Simulation summary

ordered BaSn₀.₇₅Ge₂.₂₅ (space group Cm, No. 8) was studied in HSE06, where its unit cell volume equals 845.6 Å³ and its number of atoms in the cell equals 32.

Within PBEsol, Ca3Ga3SnGe2H3 (space group R3) is found to have a unit cell volume (hexagonal axes, Z = 3) of 642.8 Å³.

Within SevenNet-l3i5 (machine-learned potential), In₂GaAs₃ (space group P3m1, No. 156) is found to have a unit cell volume of 332.7 Å³ and a number of atoms in the cell of 12.

ZrSeTe (space group P3m1, No. 156) was studied in PBE+D3(BJ) (remark: doubtful), where its unit cell volume (Z = 1) equals 79.38 Å³.

BN (space group P-6m2) was studied in vdW-DF-cx, where its unit cell volume (4 atoms) equals 34.20 Å³ and its volume per atom equals 8.551 Å³.

MgRhPtAu (space group Pmmm, No. 47) was studied in PET-MAD-S 1.6 (machine-learned potential), where its unit cell volume equals 61.35 Å³ and its number of atoms in the cell equals 4.

Within PET-OMat-S (machine-learned potential), Ca₂PdCd (space group Amm2, No. 38) is found to have a unit cell volume of 216.2 Å³, a number of formula units Z of 2 and a volume per atom of 27.02 Å³.

Within r2SCAN+rVV10, AgTe₃ (space group P4/mmm, No. 123) is found to have a unit cell volume of 112.8 Å³ and a number of formula units Z of 1.

Na₈Sb₂Po (space group Immm, No. 71) was studied in r2SCAN+rVV10, where its unit cell volume equals 615.1 Å³ and its number of formula units Z equals 2.

SiSn (space group Pmna) was studied in SevenNet-l3i5 (machine-learned potential), where its unit cell volume (8 atoms) equals 216.5 Å³.

Within PET-OMAD-S (machine-learned potential), ordered Hf₀.₂₅Ti₀.₇₅N (space group C2/m, No. 12) is found to have a unit cell volume (16 atoms) of 157.8 Å³.

BaIr (space group P63/mmc) was studied in r2SCAN+rVV10, where its unit cell volume (4 atoms) equals 119.0 Å³.